At the r2SCAN level, a film of CaAl<sub>2</sub> on Si(110) shows an interfacial energy of 0.59 J m-2.
At the r2SCAN level, Ta<sub>3</sub>VW<sub>2</sub>C<sub>3</sub> in P3m1, No. 156 shows a DOS near E<sub>F</sub> (about ±0.2 eV) of 0.381 states/eV per atom.
At the r2SCAN level, MgTaPd<sub>2</sub> in P4/mmm, No. 123 shows a shortest Mg–Pd distance of 2.76 Å and a shortest Ta–Pd distance of 2.81 Å.
At the MACE-MPA-0 (machine-learned potential) level, LuOsSi<sub>3</sub> in I4mm, No. 107 (on the lattice of LaOsSi3) shows a lowest q = 0 optical phonon frequency ν<sub>opt</sub> (minus sign if imaginary) of 56.35 cm-1.
According to r2SCAN, Zr<sub>2</sub>TaNbGe<sub>2</sub> in Immm, No. 71 (+2.4% biaxial strain in the (001) plane) has a d<sub>max</sub> from Zr to its first coordination shell of 2.862 Å and a strain component in the direction normal to (001) of -1.280 %.
At the r2SCAN+rVV10 level, ZnBe<sub>3</sub>Te<sub>4</sub> in I-42m, No. 121 shows an average volume per atom of 23.7 Å³/atom.
At the r2SCAN+U level, LaMnPoO<sub>6</sub> in C2/c, No. 15 shows a size of the Mn NMR quadrupolar coupling C<sub>Q</sub> of 31.5 MHz, a position of the highest-frequency peak in the manganese NQR spectrum of 9.32 MHz, an electric field gradient V<sub>zz</sub> at Po of 14.9 ×10²¹ V/m² and a η<sub>Q</sub>(Po) of 0.12.
According to r2SCAN+U, Gd<sub>3</sub>FeO<sub>6</sub> in Cmc2<sub>1</sub>, No. 36 (remark: without scattering by spins) has a lattice thermal conductivity along the a axis at 300 K from the Boltzmann transport equation with r2SCAN+U of 4.36 W/mK, a κ<sub>lat</sub>,b (300 K, BTE, r²SCAN+U) of 3.74 W/mK, a c-axis lattice thermal conductivity at 300 K from the Boltzmann transport equation with r2SCAN+U of 6.03 W/mK, a lattice thermal conductivity along the most conductive direction at 300 K (BTE, r2SCAN+U) of 6.03 W/mK and an orientation-averaged κ<sub>ph</sub> at 300 K with all elements monoisotopic (Boltzmann transport, r2SCAN with a Hubbard U correction) of 4.73 W/mK.
At the r2SCAN level, Mg2ZrZn3 in P4/mmm shows a mean Bader atomic volume of magnesium of 6.3 Å³, a mean Bader atomic volume of zirconium of 17.2 Å³ and a mean Bader atomic volume of zinc of 25.1 Å³.
At the r2SCANh level, BeCdGe<sub>2</sub>P<sub>4</sub> in I-4, No. 82 shows an average volume per atom of 19.8 Å³/atom.
At the HSE06 level, MnVS<sub>3</sub> in P2<sub>1</sub>/m, No. 11 shows a theoretical bandgap of 0.00 eV.
At the r2SCAN+rVV10 shifted to the HSE06 gap level, TlIn2AcBr6 in R3 shows a direct absorption edge (α = 1 μm⁻¹) of 3.49 eV, a theoretical offset of the absorption onset above the band gap of 0.06 eV, a direct absorption edge (α = 10 μm⁻¹) of 3.78 eV, a coefficient of direct absorption for 589 nm light of 0.00 per μm and a theoretical maximum power conversion efficiency of a 0.5 μm thick solar cell from direct absorption of 1.3 %.